LDA predicts that InIrFeHf (F-43m, No. 216) has a cell volume of 245.1 Å³ and a number of formula units Z of 4.
EAM (force field) predicts that Ag4Co2Ni5 (Cm, No. 8) has a cell volume of 299.7 Å³ and a number of atoms in the cell of 22.
SevenNet-0 (machine-learned potential) predicts that MgSc2SiO6 (R-3) has a cell volume (hexagonal axes) of 306.8 Å³ and a number of atoms in the cell of 30.
r2SCAN predicts that In2AlP2N (Cm) has a cell volume (12 atoms) of 240.0 Å³.
EAM (force field) gives L12 PbPd3 a cell volume (4 atoms) of 72.72 Å³.
r2SCAN gives Zr3SrN4 (P6_3/mmc, No. 194) a cell volume of 210.9 Å³, a number of atoms in the cell of 16 and a volume per atom of 13.18 Å³.
PBE gives AlGaNP (P3m1, No. 156) a cell volume (4 atoms) of 61.82 Å³.
MACE-MPA-0 (machine-learned potential) predicts that NiCuIn2 (P2/m) has a cell volume (Z = 3) of 220.1 Å³ and a volume per atom of 18.34 Å³.
r2SCAN predicts that Ni3Ta5Ba (C2/m, No. 12) has a cell volume (72 atoms) of 1550 Å³.
LDA predicts that SnTiSi2S8 (P-42m, No. 111) has a cell volume of 252.8 Å³ and a number of atoms in the cell of 12.
PBE+D3(BJ) gives SnMgO2 (P4mm, No. 99) a cell volume of 68.45 Å³, a number of atoms in the cell of 4 and a volume per atom of 17.11 Å³.
r2SCAN predicts that Cu2NiFe (P4mm, No. 99) has a cell volume of 45.39 Å³ and a number of atoms in the cell of 4.
r2SCAN predicts that ZrCa6Si4 (P-43m, No. 215) has a cell volume (11 atoms) of 353.3 Å³.
r2SCAN+rVV10 gives ZnHfAs2 (I-42d, No. 122) a cell volume of 398.6 Å³ and a number of formula units Z of 4.
HSE06 predicts that HgPb6Te7 (I4/mmm, No. 139) has a cell volume (28 atoms) of 945.5 Å³.
r2SCAN predicts that Al5ScN6 (P3m1, No. 156) has a cell volume of 132.4 Å³, a number of atoms in the cell of 12 and a volume per atom of 11.03 Å³.
r2SCAN gives SnInAuTe4 (I-4, No. 82) a cell volume of 484.5 Å³ and a number of atoms in the cell of 14.
PBEsol predicts that AgPF4 (P4/mmm, No. 123) has a cell volume of 73.56 Å³ and a number of formula units Z of 1.
r2SCAN+U gives Nb3TiO6 (R-3, No. 148) a cell volume (hexagonal axes) of 786.0 Å³ and a number of formula units Z of 6.
SevenNet-0 (machine-learned potential) predicts that SrBaCs2Te2F2 (P4mm, No. 99) has a cell volume (8 atoms) of 267.5 Å³.
r2SCAN predicts that Np2RbO6 (P2_1/m, No. 11) has a cell volume of 312.7 Å³, a number of formula units Z of 2 and a volume per atom of 17.37 Å³.
PET-OMat-S (machine-learned potential) predicts that Ni2PdFe3 (C2/m, No. 12) has a cell volume of 145.8 Å³, a number of atoms in the cell of 12 and a volume per atom of 12.15 Å³.
EAM (force field) predicts that Au2Ag3 (R-3m) has a cell volume (hexagonal axes) of 252.4 Å³, a number of formula units Z of 3 and a volume per atom of 16.83 Å³.
SCAN predicts that La2IrIn8 (P4/mmm) has a cell volume of 273.6 Å³, a number of atoms in the cell of 11 and a volume per atom of 24.87 Å³.
r2SCAN predicts that SnTl2MgS4 (I-42m, No. 121) has a cell volume (16 atoms) of 410.9 Å³.
r2SCAN predicts that Cu6NAsBi2 (Fm-3m, No. 225) has a cell volume (Z = 4) of 659.9 Å³.
HSE06 gives Ti5ZrN6 (P4/mmm, No. 123) a cell volume (Z = 1) of 117.9 Å³.
N12 predicts that Ga6N4PAs (P3m1, No. 156) has a cell volume (12 atoms) of 169.6 Å³.
PBEsol gives Mn6Mo2NbSi3 (C2/m, No. 12) a cell volume (24 atoms) of 285.8 Å³.
PBEsol gives GaAl4P4As (Imm2, No. 44) a cell volume of 417.0 Å³ and a number of atoms in the cell of 20.
PBEsol gives hexagonal Li3Sb a cell volume of 154.2 Å³ and a number of formula units Z of 2.
HSE06 predicts that SrMgGe (Pnma) has a cell volume of 310.3 Å³ and a number of atoms in the cell of 12.